compound & space group & method & G [GPa] & Young's modulus E [GPa] \\
\hline
Ni$_6$Si$_2$As & P$\bar{6}$2m & r²SCAN & 64 & 174 \\